Nb3SeBr6Cl [P3m1, no. 156] / r2SCAN with spin–orbit coupling / spin-orbit-induced spin splitting in the valence band 2 meV / spin splitting ΔCB 5 meV / spin-splitting strength α in the conduction band 0.05 eV Å
Hf2MnFe [P4/mmm] / DFT-r2SCAN / ΔEf 0.0 eV per atom
ZrS2 [R-3m], +1.5% biaxial strain in the (0001) plane / rev-vdW-DF2 / energy relative to the unstrained structure 4.502 meV atom⁻¹ / average of the two in-plane principal stresses (tension taken as positive) 2.145 GPa
disilicon dinitride oxide (Si2N2O) [Cmc21, no. 36], hydrogen–vacancy defect pair (H(i)–V(Si)) / DFT-HSE06 (remark: the host may rearrange around v_Si–H_i(+1); the host may rearrange around v_Si–H_i(0); v_Si–H_i(0) may not be converged) / metastable (0/+) thermodynamic transition level above the valence band edge 1.98 eV / metastable (0/+) thermodynamic transition level below the conduction band edge 4.62 eV
O75W25 glass, phosphorus-for-tungsten substitution (P(W)) / DFT-HSE06 (remark: this method failed its lab check; a learned potential made the glass; the carrier often lies away from the defect) / site-to-site spread (1σ) of the (-1/-2) transition level above the valence band maximum 0.21 eV
Co5RhIr6 [Immm] / DFT-r2SCAN / volume 13 Å³/atom
Mg4Ni3Sn8 [P-4m2] / DFT-r2SCAN / 3d-projected electron count per Ni site in the occupied bands 9.0 / centre of gravity of the occupied Ni 3d states with respect to the Fermi energy -1.93 eV / 5s-projected electron count per Sn site in the occupied bands 1.6 / centre of gravity of the occupied Sn 5s states with respect to the Fermi energy -7.21 eV / 5p-projected electron count per Sn site in the occupied bands 2.9 / centre of gravity of the occupied Sn 5p states with respect to the Fermi energy -3.00 eV
Al25Hf12.5O62.5 glass, calcium in an interstitial position (Ca(i)) / DFT-HSE06 (remark: this method failed its lab check; a learned potential made the glass; the carrier often lies away from the defect) / site-to-site spread (1σ) of the (+2/+1) transition level above the valence band maximum 0.27 eV / site-to-site spread (1σ) of the (+1/0) transition level above the valence band maximum 0.29 eV
Ti8CuRuRh2 [I4/mmm] / DFT-HSE06 / volume 15 Å³/atom
Ba3Al2F12 [Pnnm, no. 58], oxygen-for-fluorine substitution (O(F)), 4f position, fractional coordinates 0, 0.5, 0.37, optimal growth conditions for forming this defect / r2SCAN with HSE06 band edges / formation energy E_f of the defect with charge +1 for a Fermi level at the top of the valence band 1.21 eV / formation energy E_f of the defect with charge 0 for a Fermi level at the top of the valence band 1.66 eV / formation energy E_f of the defect with charge -1 for a Fermi level at the top of the valence band 4.80 eV
Sr3Zn2Sc2As2O5 [I4/mmm, no. 139] / DFT-r2SCAN / mass density 5.13 g cm⁻³ / energy relative to competing phases -13 meV atom⁻¹ / cohesive energy of the solid 5.14 eV per atom
LaSiP3 [P21/c] / r2SCAN with spin–orbit coupling (remark: The undoped crystal's own electrons and holes change the coefficient by 10 μV/K or more up to 10¹⁸ per cm³ at 900 K, and the second set's often at heavier doping and lower temperature too. Those values hang on the gap, and on giving electrons and holes the same relaxation time. r2SCAN usually makes a gap too narrow. HSE06 gives these bands a gap of 1.27 eV) / conductivity-to-relaxation-time ratio (undoped, most conductive direction, 600 K) 0.0012 ×10¹⁸ per Ω m s / conductivity-to-relaxation-time ratio (undoped, most conductive direction, 900 K) 0.052 ×10¹⁸ per Ω m s / second-highest principal conductivity over scattering time at 600 K without doping 0.0011 ×10¹⁸ per Ω m s / second-highest principal conductivity over scattering time at 900 K without doping 0.044 ×10¹⁸ per Ω m s / undoped σ/τ along the least conducting axis at 600 K 0.00028 ×10¹⁸ per Ω m s / undoped σ/τ along the least conducting axis at 900 K 0.011 ×10¹⁸ per Ω m s
rock-salt thorium monoarsenide / r2SCAN+rVV10 (remark: metallic, and in good metals electrons carry most of the heat) / charge-carrier thermal conductivity LσT at 300 K calculated with r²SCAN 42 W/mK / bulk/shear modulus ratio 2.09 / longitudinal sound velocity 4.34 km s⁻¹ / sound velocity vT (shear mode) 2.35 km s⁻¹ / average acoustic velocity 2.62 km s⁻¹ / ΘD 260 K / minimal lattice thermal conductivity (k_min) 0.56 W/mK
ScPdAu [I4mm, no. 107] / DFT-r2SCAN / wavelength of the dip in R(λ) 640 nm / R_min at the reflectivity dip 26 %
BiMgVO5 [P21/c, no. 14], magnesium on the bismuth site (Mg(Bi)) / DFT-HSE06 (remark: further charges may be stable) / (-/+) thermodynamic transition level above the valence band edge 0.77 eV / (-/+) thermodynamic transition level below the conduction band edge 3.63 eV
Ti2CrGa [P4/mmm, no. 123] / DFT-r2SCAN / absorptive part of the interband relative permittivity at 0.5 eV 40 / absorptive part of the interband relative permittivity at 0.75 eV 35 / absorptive part of the interband relative permittivity at 1 eV 24 / absorptive part of the interband relative permittivity at 1.25 eV 22 / absorptive part of the interband relative permittivity at 1.5 eV 22 / absorptive part of the interband relative permittivity at 2 eV 22
Ti2CoRhBi2 [Pm, no. 6] / DFT-r2SCAN / stiffness coefficient c11 202 GPa / stiffness coefficient c12 101 GPa / stiffness coefficient c13 105 GPa / stiffness coefficient c22 200 GPa / stiffness coefficient c23 105 GPa / stiffness coefficient c33 198 GPa
SrAl12O19 [P63mc] / DFT-r2SCAN / mean Sr on-site force constant 110 N/m / mean Al on-site force constant 366 N/m / mean O on-site force constant 294 N/m
Mg5In2Sn4 [P2/m, no. 10] / DFT-r2SCAN / ΔEf 0.0 eV per atom
copper(I) cyanide (CuCN) [P6mm, no. 183] / HSE06+BSE / binding energy Eb of the lowest-energy direct exciton 0.586 eV / EX (lowest bright state) 2.770 eV / photon energy at which the absorption coefficient reaches 10 μm⁻¹ 2.595 eV / reflectance at 589 nm 18.05 % / refractive index at 589 nm 2.477; vs experiment: CuCN (orthorhombic, C2221): refractive index = 1.8 (at 589 nm, middle principal value)
CaCuAg2Al2 [Cmmm] / DFT-r2SCAN / absorptive part of the interband relative permittivity at 0.5 eV 55 / absorptive part of the interband relative permittivity at 0.75 eV 49 / absorptive part of the interband relative permittivity at 1 eV 42 / absorptive part of the interband relative permittivity at 1.25 eV 21 / absorptive part of the interband relative permittivity at 1.5 eV 13 / absorptive part of the interband relative permittivity at 2 eV 12
EuAgSeF [P4/nmm, no. 129] / DFT-r2SCAN / bulk/shear modulus ratio 2.21 / longitudinal sound velocity 3.63 km s⁻¹ / sound velocity vT (shear mode) 1.93 km s⁻¹ / average acoustic velocity 2.15 km s⁻¹ / ΘD 237 K / minimal lattice thermal conductivity (k_min) 0.57 W/mK
YAg2ScO4 [P-3m1], electrons / HSE06 with spin–orbit coupling / S at carrier concentration 1e+18 cm⁻³ and T = 900 K -594 μV/K / S at carrier concentration 1e+19 cm⁻³ and T = 900 K -397 μV/K / S at carrier concentration 1e+20 cm⁻³ and T = 900 K -208 μV/K
Li2UZrO6 [R3, no. 146] / DFT-r2SCAN / average QTAIM atomic volume of Li 3.2 Å^3 / average QTAIM atomic volume of U 14.1 Å^3 / average QTAIM atomic volume of Zr 10.2 Å^3 / average QTAIM atomic volume of O 14.6 Å^3
Mn3Ge [I4/mmm], +0.5% biaxial strain in the (100) plane / DFT-PBEsol (remark: not the ground state) / lowest zone-center optical phonon frequency (negative if imaginary) 216.0 cm⁻¹
PtTa/a-HfSiO4 interface / r2SCAN with HSE06 band edges (remark: a learned potential made the glass; doubtful) / p-type Schottky barrier height 4.279 eV
Ca2CuAu4Al3 [P-4m2, no. 115] / DFT-r2SCAN / width of the energy range where the principal components of Re ε differ in sign 0.00 eV / average imaginary part of the interband relative permittivity (800–2500 nm) 41
Ca2GaAl3 [Pmm2] / DFT-r2SCAN (remark: metallic, and in good metals electrons carry most of the heat) / bulk/shear modulus ratio 1.23 / longitudinal sound velocity 5.72 km s⁻¹ / sound velocity vT (shear mode) 3.58 km s⁻¹ / average acoustic velocity 3.94 km s⁻¹ / ΘD 414 K / minimal lattice thermal conductivity (k_min) 0.89 W/mK
Mg3Ir2In [Cmmm, no. 65] / DFT-r2SCAN / N(EF) 0.28 per eV per atom
C7NH3S [P1, no. 1] / r2SCAN+D3(BJ) / ΔEf 0.0 eV per atom
FeU2S5 [C2/c, no. 15] / DFT-r2SCAN / one-dimensional r.m.s. amplitude of vibration of iron atoms at 298 K 0.104 angstrom / one-dimensional r.m.s. amplitude of vibration of uranium atoms at 298 K 0.081 angstrom / one-dimensional r.m.s. amplitude of vibration of sulfur atoms at 298 K 0.088 angstrom
Fe2Al13 [P-1, no. 2] / DFT-r2SCAN / net spin moment 0.0 Bohr magnetons per atom